Computed values

LiAlMo2O8 in P-1 by r2SCAN+rVV10 → unit cell volume 293.0 Å³, number of formula units Z 2, volume per atom 12.21 Å³
Mo₂NbZr₃N₆ in Cm by optB88-vdW → unit cell volume 280.0 Å³, number of atoms in the cell 24, volume per atom 11.67 Å³
W₅TaN₆ in C2/m by DFT (PBE) → unit cell volume (Z = 2) 244.8 Å³
BiZn₄Sr₄As₃F₄ in I4mm by SevenNet-0 (machine-learned potential) → unit cell volume (32 atoms) 663.8 Å³